DFT results

Q: What does r²SCAN+rVV10 give for amorphous As15Ge12Se63Te10 (remark: a learned potential made the glass)?
A: The mass density ρm is 4.39 g/cm^3.

Task: estimate the DFT (r2SCAN) result for the (100) surface of YPtSb (F-43m) (ending in Pt over YSb, from the bulk band edges).
Answer: CBM depth below vacuum 3.73 eV

Task: estimate the DFT (r2SCAN) result for MoZnSn4 (I4/mcm).
Answer: avg. Bader charge (Mo) 0.04 e, avg. Bader charge (Zn) 0.08 e and avg. Bader charge (Sn) -0.03 e

Q: What does DFT (r2SCAN) give for the (001) surface of ThVO4 (I41/a)?
A: The surface formation energy is 0.96 J m-2.

Task: estimate the DFT (PBEsol) result for the aluminum telluride Al₅Te₆ (C2/m) (cell parameters taken from In₅Te₆).
Answer: calculated energy gap 0.00 eV

Task: estimate the r²SCAN+rVV10 result for As₂Te (P-3m1).
Answer: volume per atom 24.9 Å3/atom

Task: estimate the DFT (r2SCAN) result for Pt₄Cu₁₅Au intermetallic (P4/mmm).
Answer: optical reflectivity R at 450 nm 58 %, optical reflectivity R at 550 nm 63 %, optical reflectivity R at 633 nm 67 % and optical reflectivity R at 650 nm 68 %

Q: What does DFT (r2SCAN) give for the barium aluminum fluoride Ba₃Al₂F₁₂ (Pnnm) (T = 300 K)?
A: The κL ∥ a (within one 100 nm grain) is 0.79 W m⁻¹ K⁻¹, the intragranular κ_lat along the b axis (grain size 100 nm) is 0.78 W m⁻¹ K⁻¹ and the κL along c in a single 100 nm grain is 1.1 W m⁻¹ K⁻¹.